At the GGA-PBEsol level, GeSiO4 in I-4, #82 shows a volume of the conventional unit cell of 185.6 Å³, a number of atoms in the cell of 12 and a volume per atom of 15.47 Å³.
At the r²SCAN level, IrW3O8 in Immm, #71 shows a volume of the unit cell of 269.8 Å³ and a number of formula units Z of 2.
According to r2SCANh, Cu2InBS4 in I-4 has a volume of the unit cell (16 atoms) of 279.4 Å³.
According to BEEF-vdW, SrGa2S4 in Fddd, #70 has a volume of the unit cell of 5517 Å³ and a number of formula units Z of 32.
According to r2SCAN+rVV10, Mg3CdPo4 in P-3m1, #164 has a volume of the conventional unit cell of 231.6 Å³, a number of atoms in the cell of 8 and a volume per atom of 28.95 Å³.
According to GGA-PBEsol, Y6Fe3Cu in P-3 has a unit-cell volume (10 atoms) of 215.1 Å³ and a volume per atom of 21.51 Å³.
According to r²SCAN, HfSSe in R3m, #160 has a volume of the unit cell (hexagonal axes) of 878.5 Å³ and a number of formula units Z of 12.
According to r²SCAN, Ba2HfBiO6 in P-1 has a unit cell volume of 155.7 Å³ and a number of atoms in the cell of 10.
At the SOGGA level, SrAgTeF in P4/nmm, #129 shows a cell volume V of 172.5 Å³ and a number of atoms in the cell of 8.
According to r2SCAN+D3(BJ), In2TaAsO8 in Cmmm has a unit cell volume of 277.3 Å³ and a number of atoms in the cell of 24.
At the r²SCAN level, Y7ZrSi8O28 in P1 shows a unit cell volume (44 atoms) of 563.2 Å³.
At the r2SCAN+rVV10 level, C14H12MnN2O4S in P-1, #2 shows a unit cell volume of 662.3 Å³ and a number of atoms in the cell of 68.
At the r²SCAN level, Sr2Pt5Cu5 in Pmmm, #47 shows a unit cell volume of 204.2 Å³, a number of formula units Z of 1 and a volume per atom of 17.02 Å³.
According to vdW-DF-C09, LiBiS2 in P4/mmm, #123 has a cell volume V of 86.86 Å³ and a number of atoms in the cell of 4.
At the r2SCAN+D4 level, BiScO2(OH)2 in Cm, #8 shows a unit-cell volume (Z = 2) of 194.6 Å³ and a volume per atom of 12.16 Å³.
At the GGA-PBE level, TaNbN2 in P3m1, #156 shows a unit-cell volume (4 atoms) of 52.75 Å³ and a volume per atom of 13.19 Å³.
According to r²SCAN, HfV2Si6 in C222, #21 has a unit-cell volume of 246.6 Å³, a number of formula units Z of 2 and a volume per atom of 13.70 Å³.
According to GGA-PBEsol, Ag2PdO2 in Immm, #71 has a conventional cell volume of 132.7 Å³ and a number of formula units Z of 2.
According to MS-PBEl, Mo6BGe2 in P-31m has a unit cell volume of 145.6 Å³, a number of formula units Z of 1 and a volume per atom of 16.17 Å³.
At the MACE-MPA-0 (machine-learned potential) level, Rb2VSe5 in C2 (remark: not the ground state) shows a volume of the conventional unit cell of 539.5 Å³ and a number of atoms in the cell of 16.
According to r2SCAN+rVV10, Cs2TlNbTe4 in I-42m, #121 has a unit cell volume of 673.8 Å³ and a number of formula units Z of 2.
At the r²SCAN level, TaW2B6 in R-3m, #166 shows a volume of the unit cell (hexagonal axes) of 240.3 Å³, a number of formula units Z of 3 and a volume per atom of 8.900 Å³.
At the r2SCAN+rVV10 level, Rh2GeS5 in P-1, #2 shows a unit cell volume of 575.0 Å³ and a number of formula units Z of 4.
According to r²SCAN, ScIn3S6 in P-31c, #163 has a unit cell volume (Z = 2) of 645.6 Å³.
At the PET-OMAD-S (machine-learned potential) level, HfO2 in Pbca, #61 shows a unit cell volume (Z = 8) of 272.4 Å³.
At the r2SCAN+rVV10 level, D022 VNi3 in I4/mmm shows a unit cell volume (Z = 2) of 86.06 Å³.
According to MACE-MPA-0 (machine-learned potential), TiMoRu2 in P4/mmm, #123 has a cell volume (Z = 1) of 58.10 Å³ and a volume per atom of 14.52 Å³.
At the HISS level, ReGaSi in P4/nmm, #129 shows a unit cell volume (6 atoms) of 80.16 Å³ and a volume per atom of 13.36 Å³.
At the r²SCAN level, MgCoRh2 in Fm-3m, #225 shows a volume of the conventional unit cell of 220.3 Å³ and a number of formula units Z of 4.
According to r2SCAN+rVV10, HfGeF8 in P42/m has a unit cell volume of 314.0 Å³ and a number of atoms in the cell of 20.
At the r²SCAN level, Sr3CaAg8 in C2, #5 shows a unit-cell volume of 598.6 Å³, a number of formula units Z of 2 and a volume per atom of 24.94 Å³.
At the PET-OMAD-S (machine-learned potential) level, BaYAg4 in F-43m shows a cell volume V of 541.1 Å³ and a number of formula units Z of 4.